Simulation summary

[r2SCAN meta-GGA] SrSiF6 (Cmc2_1, no. 36): net magnetization = 0.00 μB/atom
[PET-MAD, quasi-harmonic to first order (on a structure that the potential relaxed and DFT didn't)] ThTiO4 (I4_1/amd, no. 141): average linear thermal expansion coefficient at room temperature (machine-learning potential) = 0.8 10⁻⁶/K, average linear CTE (300–1000 K, MLIP) = 1.7 10⁻⁶/K, mean Grüneisen constant at room temperature using a machine-learned force field = 0.17, MLIP-predicted coefficient of thermal expansion αa at room temperature = -0.7 10⁻⁶/K, linear thermal expansivity parallel to b at room temperature (machine-learned force field) = -0.7 10⁻⁶/K, MLIP-predicted c-axis CTE at room temperature = 3.9 10⁻⁶/K